When LaPt4ZnAl2 (R-3m) is calculated with r²SCAN, the cell volume (hexagonal axes, Z = 3) is 423.1 Å³.
We ran SevenNet-0 (machine-learned potential) on I-AuBr and found that its cell volume is 522.9 Å³ and its number of formula units Z is 8.